Calculated properties

compound; space group; case; theory; remark; highest optical phonon frequency at Γ [cm^-1]
Nb5Ga; P2/m; -; MACE-MPA-0 (machine-learned potential); without LO-TO splitting; 228
RbK2GdV2O8; P-3m1; -; r²SCAN; "has imaginary modes; without LO-TO splitting"; 957
BaCdOSe; P63mc; +1.5% biaxial strain in the (0001) plane; DFT-LDA; without LO-TO splitting; 514
Ag3Fe(CN)6; P-31m; -; r²SCAN; without LO-TO splitting; 2225